Computed values

In1 Pd6 Te1 [P4/mmm], under uniaxial strain of -1% in the [110] direction
functional: DFT (PBEsol)
mean density of states in a window of roughly ±0.2 eV centred on E_F: 0.544 states/eV per atom
energy relative to the unstrained structure: 0.796 meV atom⁻¹
axial stress under uniaxial loading (tensile positive): -1.532 GPa

Ag2 Ga1 (10-10) [P-62m], half a plane of Ag2 Ga1 termination above Ag
functional: r2SCAN meta-GGA
WF: 4.35 eV

Ni1 O6 Se2 [P21/c]
functional: HSE06 hybrid DFT
electronic contribution to the dielectric constant: 5.39
RI: 2.32
birefringence: 0.289
reflectance in the transparent region below the gap: 0.158
electronic dipole polarizability: 16.6 Å³ per formula unit

ZrSi(001) [Cmcm]/MgGeO3(110) [C2/c] contact
functional: r2SCAN+rVV10 with HSE06 band edges
remark: this method failed a lab check: a barrier's change between two metals on one substrate
electron barrier height: 0.249 eV
hole barrier height: 4.34 eV